Q: What does r²SCAN give for Ta4ZnGaC2 (P-6m2)?
A: The second-order elastic constant C11 is 355 GPa, the second-order elastic constant C12 is 127 GPa, the second-order elastic constant C13 is 136 GPa, the second-order elastic constant C33 is 304 GPa and the second-order elastic constant C44 is 129 GPa.

Task: estimate the r²SCAN result for CaNiSb (Pnma).
Answer: second-order elastic constant C44 57.1 GPa, second-order elastic constant C55 46.1 GPa and second-order elastic constant C66 41.5 GPa